GFN1-xTB (tight binding) gives Ga4N3As (Cm, no. 8) a unit cell volume of 246.9 Å³, a number of atoms in the cell of 16 and a volume per atom of 15.43 Å³.

HSE gives Nb4MoWC2N4 (Cm) a cell volume of 253.9 Å³, a number of formula units Z of 2 and a volume per atom of 10.58 Å³.

GGA-PBEsol gives Zr4LiAg (P4/mmm, no. 123) a conventional cell volume (6 atoms) of 123.8 Å³ and a volume per atom of 20.63 Å³.

GGA-PBE gives MgCoC (P6222, no. 180) a conventional cell volume (Z = 6) of 185.8 Å³.

GGA-PBE predicts that MoCu (P4/mmm, no. 123) has a unit cell volume of 27.82 Å³ and a number of atoms in the cell of 2.

PBE+D3(BJ) gives Ga2SeS (R3m) a unit-cell volume (hexagonal axes, 12 atoms) of 276.6 Å³.

HSE gives Ag2CdSiTeSe3 (P1, no. 1) a volume of the conventional unit cell of 219.2 Å³ and a number of formula units Z of 1.

r²SCAN predicts that Mn5Ru6Sb5 (I-4, no. 82) has a conventional cell volume of 567.0 Å³ and a number of atoms in the cell of 32.

MACE-MPA-0 (machine-learned potential) gives Ca3Y3P3TeS2 (Cm, no. 8) a unit-cell volume of 593.5 Å³, a number of formula units Z of 2 and a volume per atom of 24.73 Å³.

GGA-PBE gives Cd6S3SeTe2 (P3m1, no. 156) a cell volume (Z = 1) of 359.1 Å³.

r²SCAN predicts that GaZr2(PO4)3 (R-3c) has a unit cell volume (hexagonal axes, 108 atoms) of 1595 Å³.

GGA-PBEsol gives HfPdZn4 (P6/mmm) a unit cell volume of 89.46 Å³ and a number of formula units Z of 1.

MACE-MPA-0 (machine-learned potential) gives InGa2SbAs2 (P3m1, no. 156) a unit cell volume of 166.2 Å³ and a number of atoms in the cell of 6.

GGA-PBEsol gives CuHg2GaTe2S2 (C2, no. 5) a unit cell volume (Z = 2) of 412.3 Å³ and a volume per atom of 25.77 Å³.

r²SCAN gives La2Ir4InSn3 (P-4m2, no. 115) a volume of the conventional unit cell (Z = 1) of 219.1 Å³ and a volume per atom of 21.91 Å³.

GGA-PBEsol predicts that Hg2Ga2O5 (R3m, no. 160) has a cell volume V (hexagonal axes, Z = 3) of 345.8 Å³.

optB86b-vdW predicts that Cu4Ge (I4/m, no. 87) has a cell volume V of 123.7 Å³ and a number of atoms in the cell of 10.

HSE predicts that Sr2FeTaO6 (Fm-3m, no. 225) (remark: not the ground state) has a volume of the conventional unit cell of 501.6 Å³ and a number of atoms in the cell of 40.

WC gives Li2CuRh3S6 (R-3, no. 148) a cell volume V (hexagonal axes, Z = 3) of 546.5 Å³.

r²SCAN predicts that SrReO4Cl (C2/m, no. 12) has a unit cell volume (Z = 4) of 579.0 Å³.

GGA-PBEsol predicts that Mo3VSi4 (Pmmm) has a cell volume of 109.8 Å³, a number of atoms in the cell of 8 and a volume per atom of 13.72 Å³.

r²SCAN predicts that LaHfSbO6 (P312, no. 149) has a cell volume (Z = 1) of 129.9 Å³.

r²SCAN gives ordered Si0.5Ge0.5 (P-6m2, no. 187) a volume of the unit cell of 85.23 Å³ and a number of atoms in the cell of 4.

N12 predicts that Ti3NbC2N2 (R-3m) has a unit-cell volume (hexagonal axes) of 233.7 Å³ and a number of formula units Z of 3.

r2SCAN+U predicts that MnFeF4 (P2/m, no. 10) has a cell volume of 150.8 Å³ and a number of formula units Z of 2.

r²SCAN gives ScZnInGa (Pmmm, no. 47) a cell volume V (4 atoms) of 73.56 Å³ and a volume per atom of 18.39 Å³.

r2SCAN+D3(BJ)-ATM+SOC gives Mo3Nb (Cmcm, no. 63) a cell volume (16 atoms) of 256.2 Å³.

rVV10 predicts that NbPt2Se5Te (P3m1, no. 156) has a cell volume (Z = 1) of 210.9 Å³.

r²SCAN predicts that K2GeH2 (P-1, no. 2) has a unit cell volume (Z = 4) of 633.0 Å³ and a volume per atom of 31.65 Å³.

GFN1-xTB (tight binding) predicts that Sn4ZrGe3 (P3m1, no. 156) has a unit cell volume (8 atoms) of 233.4 Å³ and a volume per atom of 29.17 Å³.

SevenNet-0 (machine-learned potential) predicts that SrPbO3 (strontium metaplumbate) (Cmcm, no. 63) has a unit-cell volume (20 atoms) of 302.0 Å³ and a volume per atom of 15.10 Å³.

r²SCAN gives Ta2Pt (P4/nmm, no. 129) a unit cell volume (6 atoms) of 102.9 Å³.